Simulation summary

* Ag3PSe4 (space group I-42m): r²SCAN + spin-orbit coupling spin-orbit-induced spin splitting in the valence band 6 meV, SOC-induced conduction-band spin splitting 0.00 meV